Computed values

[PET-OMat-S (machine-learned potential)] monoclinic Hf2W2NbN5 (Cm): cell volume V = 221.3 Å³, number of formula units Z = 2
[PET-OMat-S (machine-learned potential)] M-YTaO4: unit cell volume = 301.3 Å³, number of formula units Z = 4
[PBE+D3(BJ)] hexagonal TaSSe (P6_3mc): unit cell volume (6 atoms) = 121.1 Å³
[rSCAN] InVO4 (F-43m): cell volume = 632.4 Å³, number of formula units Z = 4, volume per atom = 26.35 Å³